First-principles data

[PBE+D3(BJ)] rhombohedral LaYGeI2 (R3m), isolated sheet, 2 monolayers (remark: doubtful: the gap is so narrow that the bands may be crossed or inverted): computed band gap = 0.1 eV
[r2SCAN] orthorhombic KCrSe (Cmcm): calculated density = 3.21 g/cm³, energy relative to competing phases = 326 meV atom⁻¹, energy of cohesion = 2.90 eV atom⁻¹
[r2SCAN] rhombohedral NaBiF4 (R-3m): ΔE_f = -2.7 eV atom⁻¹
[PET-OMat-S (machine-learned potential)] cubic WRuSi (F-43m): ΔE_f = -0.1 eV atom⁻¹
[r2SCAN] Fe3Ir3Ga2 (P4/nmm): calculated density = 13.88 g/cm³, energy relative to competing phases = 14 meV atom⁻¹, energy of cohesion = 5.45 eV atom⁻¹, electronic density of states at the Fermi level N(E_F) = 0.30 per eV per atom
[r²SCAN+rVV10] orthorhombic Rb2AgTaS4 (Fddd): magnetic moment = 0.0 μB/atom
[PBEsol] Li2O (Fm-3m): polycrystalline P-wave velocity = 9.347 km s⁻¹, shear sound speed (polycrystalline) = 5.891 km s⁻¹, θ_D from the mean sound velocity = 963.8 K
[r2SCAN] hexagonal VMo3N4 (P-6m2): computed band gap = 0.0 eV
[PET-MAD-S 1.6 (machine-learned potential)] rhombohedral CdCN2 (R-3m), at 5 gigapascals: lattice thermal conductivity (κ_xx + κ_yy + κ_zz)/3 at 300 K = 8.175 W/m-K, κ_L (⊥ c, 300 K) = 8.468 W/m-K, lattice thermal conductivity κ_L along c at 300 K = 7.590 W/m-K, average κ_L at 300 K (isotopically pure) = 8.269 W/m-K
[PET-OMAD-S (machine-learned potential)] Ta2AsP (Pc): V/N = 16 Å^3/atom
[r²SCAN+rVV10, for the best-conducting or the mean polarisation] Ca3Au4P4 (P-3m1): lowest plasmon excitation energy (polarization-averaged or polarized along the best-conducting direction) = 1.59 eV
[r2SCAN] orthorhombic K2Au4S3 (Pmmn): calculated density = 7.34 g/cm³, energy relative to competing phases = 26 meV atom⁻¹, energy of cohesion = 3.31 eV atom⁻¹